Computed values

crystal  space group  theory  result
barium zinc oxide  I-42d, tetragonal  r2SCAN, of the electrons alone, at long wavelengths  refractive index (RI) 2.041; optical anisotropy Δn 0.117
Cs3NiO4  Pnma  r2SCAN+U  ρ<sub>calc</sub> 4.70 g cm⁻³; signed distance to the hull of all other phases (positive above) 107 meV atom⁻¹
3.3 µm thick 3C-BN layer doped at 7 × 10¹⁵ cm⁻³  -  Quantum ESPRESSO (PBE)  V<sub>BD</sub> 1290 V; electric field for an electron ionisation coefficient of 10⁴ cm⁻¹ 7.22 MV/cm; impact ionization (II) threshold for holes 6.37 eV
Cs3RbPb4  Pmn21  r²SCAN  formation energy from the elements -0.4 eV/atom